Computed values

[LDA+SOC] Cu2GaMn (Fm-3m, #225), starting from the Fm-3m structure: net magnetization = 0.87 Bohr magnetons per atom